Calculated properties

When Sr2PdCuGa4 intermetallic (Amm2, no. 38) is calculated with DFT-r2SCAN, the Ga 4p electron count per atom (filled states) is 2.5 and the occupied Ga 4p band centre relative to EF is -2.61 eV. When Sr2PdAu3Bi4 intermetallic (P-4m2, no. 115) is calculated with r2SCAN+rVV10, the Pd 4d electron count per atom (filled states) is 9.5, the occupied Pd 4d band centre relative to EF is -2.75 eV, the Au 5d electron count per atom (filled states) is 9.7, the occupied Au 5d band centre relative to EF is -4.96 eV, the Bi 6s electron count per atom (filled states) is 1.9 and the occupied Bi 6s band centre relative to EF is -11.27 eV. We ran r2SCAN+rVV10 on K3Ce3TiSe8 (R-3m) and found that its K 3p electron count per atom (filled states) is 6.0, its occupied K 3p band centre relative to EF is -14.45 eV, its Ce 5d electron count per atom (filled states) is 1.7, its Ce 4f electron count per atom (filled states) is 1.2, its occupied Ce 4f band centre relative to EF is -0.34 eV and its Ti 3d electron count per atom (filled states) is 2.5. We ran DFT-r2SCAN on La2CoSn2 intermetallic (C2/m, no. 12) and found that its La 5d electron count per atom (filled states) is 2.2, its occupied La 5d band centre relative to EF is -1.83 eV, its La 4f electron count per atom (filled states) is 0.1, its occupied La 4f band centre relative to EF is -1.27 eV, its Co 3d electron count per atom (filled states) is 7.7 and its occupied Co 3d band centre relative to EF is -1.99 eV. When lead fluoride sulfate (C2/c, no. 15) is calculated with DFT-r2SCAN, the Pb 6s electron count per atom (filled states) is 1.9, the occupied Pb 6s band center relative to the valence band maximum is -5.24 eV, the Pb 6p electron count per atom (filled states) is 0.7, the occupied Pb 6p band center relative to the valence band maximum is -4.35 eV, the S 3p electron count per atom (filled states) is 1.2 and the occupied S 3p band center relative to the valence band maximum is -6.55 eV. We ran DFT-r2SCAN on SrNiIrZn intermetallic (R3m, no. 160) and found that its Ni 3d electron count per atom (filled states) is 8.9, its occupied Ni 3d band centre relative to EF is -1.92 eV, its Ir 5d electron count per atom (filled states) is 8.5, its occupied Ir 5d band centre relative to EF is -2.54 eV, its Zn 3d electron count per atom (filled states) is 10 and its occupied Zn 3d band centre relative to EF is -7.50 eV. When La2Co3IrSi4 (P-4m2) is calculated with DFT-r2SCAN, the Ir 5d electron count per atom (filled states) is 8.0, the occupied Ir 5d band centre relative to EF is -3.83 eV, the Si 3p electron count per atom (filled states) is 2.9 and the occupied Si 3p band centre relative to EF is -3.57 eV. We ran DFT-r2SCAN on AgZnSb (silver zinc antimonide) (Aem2, no. 39) and found that its Ag 4d electron count per atom (filled states) is 9.9, its occupied Ag 4d band centre relative to EF is -5.17 eV, its Zn 3d electron count per atom (filled states) is 10, its occupied Zn 3d band centre relative to EF is -7.94 eV, its Sb 5s electron count per atom (filled states) is 1.8 and its occupied Sb 5s band centre relative to EF is -9.91 eV.